Computed values

monoclinic In3GaAs2PSb (space group #6) was studied in DFT-PBEsol, where its heat of formation equals -0.13 eV per atom.
DyAgSn (space group P63mc) was studied in DFT-r2SCAN, where its heat of formation equals -0.66 eV per atom.
monoclinic Np3GaTl2O12 (space group #12) was studied in DFT-r2SCAN, where its heat of formation equals -2.40 eV per atom.
Within DFT-r2SCAN, rhombohedral GeF3 (space group #148) is found to have a heat of formation of -2.42 eV per atom.
Within RPBE, orthorhombic praseodymium scandate is found to have a heat of formation of -3.25 eV per atom.
Within rSCAN, half-Heusler NbRuSb (space group F-43m) is found to have a heat of formation of -0.53 eV per atom.
hexagonal AlPdO2 (space group #194) was studied in DFT-r2SCAN, where its heat of formation equals -2.23 eV per atom.
monoclinic In2Li2GeS6 (space group #9) was studied in revPBE, where its heat of formation equals -0.74 eV per atom.
orthorhombic NbLaSrBaO6 (space group #16) was studied in DFT-r2SCAN, where its heat of formation equals -3.27 eV per atom.
rhombohedral Zn2Hg2CdSe5 (space group #160) was studied in DFT (LDA) (remark: doubtful: it includes the strain energy of another functional's geometry), where its heat of formation equals -0.38 eV per atom.
tetragonal Fe2Zr3 (space group #123) was studied in DFT-r2SCAN, where its heat of formation equals -0.01 eV per atom.
Within DFT-r2SCAN, tetragonal Ru2Zr3 (space group #123) is found to have a heat of formation of -0.56 eV per atom.
rhombohedral Ga7N2P4As (space group #160) was studied in r2SCAN+rVV10, where its heat of formation equals -0.32 eV per atom.
Within optB88-vdW, AlB2-type ZrB2 (space group P6/mmm) is found to have a heat of formation of -1.01 eV per atom. Measurements on it find a formation enthalpy of -308.78 kJ/mol.
Mg4Ag5 (space group Immm) was studied in DFT-r2SCAN, where its heat of formation equals -0.14 eV per atom.
Ni5CuAl4 (space group P4/mmm) was studied in DFT-HSE06, where its heat of formation equals -0.58 eV per atom.
Within DFT-r2SCAN, cubic calcium metatantalate is found to have a heat of formation of -3.20 eV per atom.
Sr2Mg4Bi3Sb (space group Amm2) was studied in PET-OMAD-S (machine-learned potential), where its heat of formation equals -0.59 eV per atom.
Within DFT-HSE06, orthorhombic Sc2Si3 (space group #43) (remark: doubtful: it includes the strain energy of another functional's geometry) is found to have a heat of formation of -0.63 eV per atom.
tetragonal Y3O4I (space group #123) was studied in DFT-r2SCAN, where its heat of formation equals -3.42 eV per atom.
Within DFT-r2SCAN, Cs3KCd2Pb2 (space group Pm) is found to have a heat of formation of -0.28 eV per atom.
Sr2AuAl (space group R3m) was studied in DFT-PBEsol, where its heat of formation equals -0.47 eV per atom.
Ge3Si4 (space group R-3m) was studied in DFT-r2SCAN, where its heat of formation equals 0.01 eV per atom.
Zn2GeSiN4 (space group Pm) was studied in PET-OMAD-S (machine-learned potential), where its heat of formation equals -0.45 eV per atom.